Simulation summary

Formula & Theory & Remark & Result \\
\hline
AlAs/AlAsP (P content 12.5%) interface, strained to AlAs$_{0.875}$P$_{0.125}$ (110) & HSE06 + spin-orbit coupling & - & E$_c$(AlAs$_{0.875}$P$_{0.125}$) - E$_c$(AlAs) -0.029 eV; E$_v$(AlAs) - E$_v$(AlAs$_{0.875}$P$_{0.125}$) 0.074 eV; computed bandgap of AlAs 1.947 eV; computed bandgap of AlAs$_{0.875}$P$_{0.125}$ 1.991 eV \\
CdS0.25Te0.75/Cd0.4375Mg0.5625Te on Cd0.9375Mg0.0625Te(001) & HSE06 + spin-orbit coupling & - & E$_c$(Cd$_{0.4375}$Mg$_{0.5625}$Te) - E$_c$(CdS$_{0.25}$Te$_{0.75}$) 0.778 eV; E$_v$(CdS$_{0.25}$Te$_{0.75}$) - E$_v$(Cd$_{0.4375}$Mg$_{0.5625}$Te) 0.302 eV; computed bandgap of CdS$_{0.25}$Te$_{0.75}$ 1.06 eV; computed bandgap of Cd$_{0.4375}$Mg$_{0.5625}$Te 2.14 eV \\
In$_{0.5625}$Al$_{0.1875}$Ga$_{0.25}$As/InP interface, strained to InP (001) & HSE06 + spin-orbit coupling & - & E$_c$(InP) - E$_c$(In$_{0.5625}$Al$_{0.1875}$Ga$_{0.25}$As) 0.151 eV; E$_v$(In$_{0.5625}$Al$_{0.1875}$Ga$_{0.25}$As) - E$_v$(InP) 0.352 eV; computed bandgap of In$_{0.5625}$Al$_{0.1875}$Ga$_{0.25}$As 0.882 eV; computed bandgap of InP 1.384 eV \\
In0.375Ga0.625As/In0.3125Al0.375Ga0.3125As on In0.375Al0.625As(001) & HSE06 + spin-orbit coupling & - & E$_c$(In$_{0.3125}$Al$_{0.375}$Ga$_{0.3125}$As) - E$_c$(In$_{0.375}$Ga$_{0.625}$As) 0.389 eV; E$_v$(In$_{0.375}$Ga$_{0.625}$As) - E$_v$(In$_{0.3125}$Al$_{0.375}$Ga$_{0.3125}$As) 0.199 eV; computed bandgap of In$_{0.375}$Ga$_{0.625}$As 0.726 eV; computed bandgap of In$_{0.3125}$Al$_{0.375}$Ga$_{0.3125}$As 1.31 eV \\
AlAsSb (Sb content 37.5%)/Al$_{0.3125}$Ga$_{0.6875}$As$_{0.8125}$Sb$_{0.1875}$ interface, strained to InP (001) & HSE06 + spin-orbit coupling & - & E$_c$(Al$_{0.3125}$Ga$_{0.6875}$As$_{0.8125}$Sb$_{0.1875}$) - E$_c$(AlAs$_{0.625}$Sb$_{0.375}$) -0.219 eV; E$_v$(AlAs$_{0.625}$Sb$_{0.375}$) - E$_v$(Al$_{0.3125}$Ga$_{0.6875}$As$_{0.8125}$Sb$_{0.1875}$) -0.229 eV; computed bandgap of AlAs$_{0.625}$Sb$_{0.375}$ 1.523 eV; computed bandgap of Al$_{0.3125}$Ga$_{0.6875}$As$_{0.8125}$Sb$_{0.1875}$ 1.075 eV \\
CdTe/CdMgTe (Cd content 50%) interface, strained to CdTe (001) & HSE06 + spin-orbit coupling & - & E$_c$(Cd$_{0.5}$Mg$_{0.5}$Te) - E$_c$(CdTe) 0.468 eV; E$_v$(CdTe) - E$_v$(Cd$_{0.5}$Mg$_{0.5}$Te) 0.315 eV; computed bandgap of CdTe 1.266 eV; computed bandgap of Cd$_{0.5}$Mg$_{0.5}$Te 2.049 eV \\
Hg0.375Mg0.625Te/Cd0.6875Mg0.3125Te on Hg0.375Mg0.625Te(001) & HSE06 + spin-orbit coupling & - & E$_c$(Cd$_{0.6875}$Mg$_{0.3125}$Te) - E$_c$(Hg$_{0.375}$Mg$_{0.625}$Te) 0.280 eV; E$_v$(Hg$_{0.375}$Mg$_{0.625}$Te) - E$_v$(Cd$_{0.6875}$Mg$_{0.3125}$Te) 0.009 eV; computed bandgap of Hg$_{0.375}$Mg$_{0.625}$Te 1.455 eV; computed bandgap of Cd$_{0.6875}$Mg$_{0.3125}$Te 1.744 eV \\
Ca$_{0.5}$Pb$_{0.5}$SnO$_3$/SrSnO$_3$ interface, strained to Ca$_{0.5}$Pb$_{0.5}$SnO$_3$ (001) & a dielectric-dependent hybrid + spin-orbit coupling & this method failed a lab check: barrier for electrons & E$_c$(SrSnO$_3$) - E$_c$(Ca$_{0.5}$Pb$_{0.5}$SnO$_3$) -0.307 eV \\
AlAsP (P content 93.75%)/GaAsP (P content 93.75%) interface, strained to GaP (001) & HSE06 + spin-orbit coupling & - & E$_c$(GaAs$_{0.0625}$P$_{0.9375}$) - E$_c$(AlAs$_{0.0625}$P$_{0.9375}$) 0.607 eV; E$_v$(AlAs$_{0.0625}$P$_{0.9375}$) - E$_v$(GaAs$_{0.0625}$P$_{0.9375}$) -0.588 eV; computed bandgap of AlAs$_{0.0625}$P$_{0.9375}$ 2.135 eV; computed bandgap of GaAs$_{0.0625}$P$_{0.9375}$ 2.154 eV \\
Al0.1875Ga0.8125As/Al0.0625Ga0.9375As0.8125Sb0.1875 on GaAs(001) & HSE06 + spin-orbit coupling & - & E$_c$(Al$_{0.0625}$Ga$_{0.9375}$As$_{0.8125}$Sb$_{0.1875}$) - E$_c$(Al$_{0.1875}$Ga$_{0.8125}$As) -0.0693 eV; E$_v$(Al$_{0.1875}$Ga$_{0.8125}$As) - E$_v$(Al$_{0.0625}$Ga$_{0.9375}$As$_{0.8125}$Sb$_{0.1875}$) -0.361 eV; computed bandgap of Al$_{0.1875}$Ga$_{0.8125}$As 1.53 eV; computed bandgap of Al$_{0.0625}$Ga$_{0.9375}$As$_{0.8125}$Sb$_{0.1875}$ 1.10 eV \\
AlGaSb (Al content 68.75%)/GaAsSb (Sb content 93.75%) interface, strained to GaSb (001) & HSE06 + spin-orbit coupling & - & E$_c$(GaAs$_{0.0625}$Sb$_{0.9375}$) - E$_c$(Al$_{0.6875}$Ga$_{0.3125}$Sb) -0.548 eV; E$_v$(Al$_{0.6875}$Ga$_{0.3125}$Sb) - E$_v$(GaAs$_{0.0625}$Sb$_{0.9375}$) -0.288 eV; computed bandgap of Al$_{0.6875}$Ga$_{0.3125}$Sb 1.335 eV; computed bandgap of GaAs$_{0.0625}$Sb$_{0.9375}$ 0.500 eV \\
Ge/MgS interface, strained to GaAs (110) & HSE06 + spin-orbit coupling & this method failed a lab check: barrier for electrons & E$_c$(MgS) - E$_c$(Ge) 0.505 eV \\
GaSb/In$_{0.1875}$Ga$_{0.8125}$P$_{0.125}$Sb$_{0.875}$ interface, strained to InAs (001) & HSE06 + spin-orbit coupling & - & E$_c$(In$_{0.1875}$Ga$_{0.8125}$P$_{0.125}$Sb$_{0.875}$) - E$_c$(GaSb) -0.177 eV; E$_v$(GaSb) - E$_v$(In$_{0.1875}$Ga$_{0.8125}$P$_{0.125}$Sb$_{0.875}$) 0.043 eV; computed bandgap of GaSb 0.610 eV; computed bandgap of In$_{0.1875}$Ga$_{0.8125}$P$_{0.125}$Sb$_{0.875}$ 0.477 eV \\
β-Al$_{0.5}$In$_{0.25}$Ga$_{1.25}$O$_3$/β-Al$_{0.25}$In$_{0.25}$Ga$_{1.5}$O$_3$ interface, strained to β-Al$_{0.5}$In$_{0.25}$Ga$_{1.25}$O$_3$ (010) & a dielectric-dependent hybrid + spin-orbit coupling & - & E$_c$(β-Al$_{0.25}$In$_{0.25}$Ga$_{1.5}$O$_3$) - E$_c$(β-Al$_{0.5}$In$_{0.25}$Ga$_{1.25}$O$_3$) -0.234 eV; computed bandgap of β-Al$_{0.5}$In$_{0.25}$Ga$_{1.25}$O$_3$ 5.135 eV; computed bandgap of β-Al$_{0.25}$In$_{0.25}$Ga$_{1.5}$O$_3$ 4.974 eV \\
GaAsP (P content 6.25%)/AlP interface, strained to AlP (110) & HSE06 + spin-orbit coupling & - & E$_c$(AlP) - E$_c$(GaAs$_{0.9375}$P$_{0.0625}$) -0.382 eV; E$_v$(GaAs$_{0.9375}$P$_{0.0625}$) - E$_v$(AlP) 1.33 eV; computed bandgap of GaAs$_{0.9375}$P$_{0.0625}$ 1.30 eV; computed bandgap of AlP 2.25 eV \\
Si0.9375Ge0.0625/Si0.65625Ge0.28125Sn0.0625 on Si0.75Ge0.25(001) & HSE06 + spin-orbit coupling & - & E$_c$(Si$_{0.65625}$Ge$_{0.28125}$Sn$_{0.0625}$) - E$_c$(Si$_{0.9375}$Ge$_{0.0625}$) 0.187 eV; E$_v$(Si$_{0.9375}$Ge$_{0.0625}$) - E$_v$(Si$_{0.65625}$Ge$_{0.28125}$Sn$_{0.0625}$) -0.352 eV; computed bandgap of Si$_{0.9375}$Ge$_{0.0625}$ 0.978 eV; computed bandgap of Si$_{0.65625}$Ge$_{0.28125}$Sn$_{0.0625}$ 0.813 eV \\